Simulation summary

In4Ga4AsP7 (space group Pm)
functional: PBE
volume of the conventional unit cell: 382.3 Å³
number of atoms in the cell: 16

CsVOCl4 (space group C2)
functional: PET-OMAD-S (machine-learned potential)
volume of the conventional unit cell (14 atoms): 378.0 Å³

Sc4Ru2RhGa (space group R-3m)
functional: r2SCAN
volume of the conventional unit cell (hexagonal axes, 24 atoms): 404.4 Å³

TiIr7 (space group Fm-3m)
functional: LDA
volume of the conventional unit cell: 440.2 Å³
number of atoms in the cell: 32
volume per atom: 13.76 Å³

Ta3MoMn4 (space group Im-3m)
functional: r2SCAN
volume of the conventional unit cell (Z = 2): 221.8 Å³

V5Si4 (space group P41212)
functional: r2SCAN
volume of the conventional unit cell (Z = 4): 475.2 Å³
volume per atom: 13.20 Å³

PtPd7 (space group Cmmm)
functional: GFN1-xTB (tight binding)
volume of the conventional unit cell: 256.0 Å³
number of atoms in the cell: 16

IrOBr2 (space group Immm)
functional: vdW-DF3-opt2
volume of the conventional unit cell (Z = 2): 165.7 Å³

Ba3CaGeN4 (space group P-62c)
functional: r2SCAN
volume of the conventional unit cell: 427.3 Å³
number of atoms in the cell: 18

Ti2NbGa (space group Cmcm)
functional: r2SCAN
volume of the conventional unit cell (16 atoms): 262.1 Å³

Nb6PtAl (space group Pm-3)
functional: r2SCAN
volume of the conventional unit cell (Z = 1): 138.6 Å³
volume per atom: 17.32 Å³

LuRh7 (space group Fm-3m)
functional: r2SCAN
volume of the conventional unit cell (32 atoms): 466.6 Å³
volume per atom: 14.58 Å³

Ge2SiC (space group P-4m2)
functional: GFN1-xTB (tight binding)
volume of the conventional unit cell: 71.81 Å³
number of formula units Z: 1

Cs4Na2PAs (space group P-6m2)
functional: r2SCANh
volume of the conventional unit cell: 318.7 Å³
number of formula units Z: 1

ZrNb2Si2C5 (space group R3m)
functional: PET-OMat-S (machine-learned potential)
volume of the conventional unit cell (hexagonal axes): 398.7 Å³
number of formula units Z: 3
volume per atom: 13.29 Å³

Sc3Au2In3 (space group P-62m)
functional: r2SCAN
volume of the conventional unit cell (8 atoms): 168.7 Å³